r²SCAN predicts that CaLa3Pd8 [R3m] has an atomic volume of 19.7 Å3/atom.
r²SCAN gives RaPr2PdO5 [P4/mbm] an atomic volume of 15.6 Å3/atom.
r²SCAN predicts that La12ScMg3 [P4/mmm] has an atomic volume of 34.4 Å3/atom.
PET-OMAD-S+D3(BJ) (machine-learned potential) predicts that CdMg2Se2Te [Cmc2_1] has an atomic volume of 27.8 Å3/atom.
r²SCAN+rVV10 gives Sn2BiTe [R-3m] an atomic volume of 30.9 Å3/atom.
r²SCAN gives Y2SiS5 [P2_1/c] an atomic volume of 21.1 Å3/atom.
r²SCAN+rVV10 gives a chemically disordered alloy of B0.933Mn0.067N [P6_3/mmc] (remark: The cell didn't keep the structure that is given, since its atoms moved up to 1.2 Å from their sites and it was strained by 9%, so its values are those of a distorted form) an atomic volume of 9.3 Å3/atom.
GGA-PBEsol predicts that Pb4HgS5 [R-3m] has an atomic volume of 24.5 Å3/atom.
r²SCAN predicts that La3IrSn3Ge2 [P-62m] has an atomic volume of 25.2 Å3/atom.
r²SCAN predicts that potassium sodium niobate [P4/mmm] (m/n superlattice, m = 1, n = 1) has an atomic volume of 12.5 Å3/atom.
r²SCAN gives Cs2RbK(TeO3)2 [P-3m1] an atomic volume of 23.6 Å3/atom.
r²SCAN predicts that a random alloy of CuIn0.633Sc0.367O2 [R-3m] has an atomic volume of 13.3 Å3/atom.